Simulation summary

Compound	Space group	Theory	Electronic permittivity by r2SCAN
CdSn4Te5	P3m1	r²SCAN	23.11
orthorhombic cesium lead tribromide	Pnma	r²SCAN	4.09
PbRaSi	Pmn21	r²SCAN	15.14
BaAl2Si2O8	P-3	r²SCAN	2.49
silver metagermanate	P212121	r²SCAN	5.36
Pb3SrK8Cl16	C2/m	r²SCAN	2.77
CdHfN2	P3m1	r²SCAN	8.19
Cs2AgTaS4	Fddd	r²SCAN	3.63
alpha-sodium monouranate	-	r²SCAN	3.58
AgCu2TaS4	P-42m	r²SCAN	5.30
LuSeBr	Pmmn	r²SCAN	4.85
chalcopyrite magnesium silicon nitride	-	r²SCAN	4.15
pyrite-type GeN2	-	r²SCAN	6.65